DFT results

CaAl3Si (I4mm); r2SCAN; colour CIELAB (L*): 81; colour CIELAB (a*): -4; colour CIELAB (b*): 2; colour CIELAB (C*): 5
Cmc21 BaZnF4(010)/Fm-3m PbSe(100) stack; r2SCAN+rVV10 with HSE06 band edges; valence offset (film less substrate): -4.91 eV; conduction offset (film less substrate): 1.95 eV
K3Nb(O2)4 (I-42m); r2SCAN (remark: signs depend on the cell's orientation); piezoelectric stress coefficient (e14): -0.14 C/m²; piezoelectric stress coefficient (e36): -0.71 C/m²
PdSO4 (C2/c), n-type carriers; r2SCAN+SOC (remark: The undoped crystal's own electrons and holes change the coefficient by 10 μV/K or more up to 10¹⁸ per cm³ at 900 K, and the second set's often at heavier doping and lower temperature too. Those values hang on the gap, and on giving electrons and holes the same relaxation time. r2SCAN usually makes a gap too narrow. HSE06 gives these bands a gap of 3.15 eV); highest power factor over relaxation time (300 K): 8.4 ×10¹⁰ W/(m K² s); highest power factor over relaxation time (600 K): 15 ×10¹⁰ W/(m K² s); highest power factor over relaxation time (900 K): 17 ×10¹⁰ W/(m K² s)
Cs2LiAgF6 (P-3m1); r2SCAN; energy above hull: 19 meV/atom; cohesive energy: 3.47 eV/atom; density: 4.60 g/cm³
LaAu9Zn3 (C2/m); r2SCAN; states at the Fermi level: 0.33 per eV per atom
MgAg3Ga2 (Cmmm); r2SCAN (remark: metallic, and in good metals electrons carry most of the heat); bulk over shear modulus: 3.64; longitudinal sound speed: 3.78 km/s; transverse sound speed: 1.69 km/s; mean sound speed: 1.91 km/s; Debye temperature: 220 K; minimum lattice thermal conductivity: 0.60 W/(m K)
SrAuZn2Ga (I4mm); r2SCAN; bulk modulus: 68 GPa
FrLiSe (P4/nmm); r2SCAN+rVV10; hole mass (in the ab plane): 1.1 m_e; hole mass (along c): 9.3 m_e
Sr3AuZn3 (C2/m); r2SCAN; states at the Fermi level per eV per atom of its element (Sr 4d): 0.84; states at the Fermi level per eV per atom of its element (Au 5d): 0.048; states at the Fermi level per eV per atom of its element (Zn 3d): 0.005
beta-Ga2O3 (C2/m), Be on Ga's site next to N on O's site; PBE0 (remark: Be_Ga–N_O(+2) has rearranged away from the named sites; the host may rearrange around Be_Ga–N_O(+2)); binding energy (positive if they attract) (Be_Ga(0) + N_O(+2) → Be_Ga–N_O(+2)): 1.66 eV
TiV2B2 (P4/mbm); r2SCAN; electrons per atom (filled shells, Ti 3d): 2.9; band centre from the Fermi level (filled shells, Ti 3d): -1.60 eV; electrons per atom (filled shells, V 3d): 3.9; band centre from the Fermi level (filled shells, V 3d): -1.74 eV; electrons per atom (filled shells, B 2p): 2.7; band centre from the Fermi level (filled shells, B 2p): -3.31 eV
ScFe3B2 (P6/mmm); r2SCAN; absorption of a small sphere in water (400 to 700 nm): 17 μm²/μm³; absorption of a small sphere in water (700 to 1350 nm): 4.3 μm²/μm³
CuMnSe2 (P1); r2SCAN; nearest neighbours (Cu–Se): 2.37 Å; nearest neighbours (Mn–Se): 2.50 Å
Li4MgReO6 (C2); r2SCAN; nearest neighbours (Re–O): 1.87 Å; nearest neighbours (Li–O): 2.03 Å; nearest neighbours (Mg–O): 2.04 Å
NbVReMoB4 (Amm2); PBEsol; density of states within about 0.4 eV of the Fermi level: 0.432 states/eV per atom
La2O2(SO4) (C2/c), n-type carriers; r2SCAN+SOC; highest power factor over relaxation time (300 K): 6.2 ×10¹⁰ W/(m K² s); highest power factor over relaxation time (600 K): 11 ×10¹⁰ W/(m K² s); highest power factor over relaxation time (900 K): 12 ×10¹⁰ W/(m K² s)
CaNiPdO4 (Imma); r2SCAN+U; electron density of states mass: 4.6 m_e; effective density of conduction states at 300 K: 2.4e+20 per cm³; distance to the next conduction band of its spin: 0.00 eV; hole mass: 2.1 m_e; hole density of states mass: 7.6 m_e; effective density of valence states at 300 K: 5.2e+20 per cm³
Zr4NiPt (I422); r2SCAN; unscreened plasma energy of free electrons: 2.74 eV; least unscreened plasma energy over polarisations: 2.68 eV; lowest plasmon: 16.25 eV; plasmonic quality −ε1/ε2 at 633 nm: 0.32; sunlight absorbed by an opaque piece: 35 %; daylight through a 10 nm film: 22 %
CoHf2N2 (I4/mmm); r2SCAN; states at Fermi level with spin-orbit coupling: 0.18 per eV per atom; cohesive energy with spin-orbit coupling: 6.80 eV/atom
RhPd2Al3 (P-3m1); r2SCAN; colour CIELAB (L*): 71; colour CIELAB (a*): 12; colour CIELAB (b*): 17; colour CIELAB (C*): 20
IrO3(10-10) surface (R-3c), top layer 0.5 O (out of IrO3), then half a layer of IrO3 and IrO3; r2SCAN; work function: 6.97 eV
Sr2LaCu9 (R-3m); r2SCAN; reflectance (450 nm): 52 %; reflectance (550 nm): 58 %; reflectance (633 nm): 61 %; reflectance (650 nm): 62 %
NaC12, 2D sheet; r2SCAN; formation energy: -0.09 eV per atom